Calculated properties

crystal	space group	system	functional	result	measured
ZnGa	P4/mmm	-	r²SCAN	Zn–Ga nearest-neighbor distance 2.81 Å	-
moganite (SiO₂)	C2/c	-1.5% uniaxial deformation along [100]	r²SCAN	electron effective mass 0.49 m0	SiO2 (amorphous): electron mass 0.5 m_e (film, tunnelling effective mass, thermally grown thin oxide, Fowler-Nordheim tunnelling)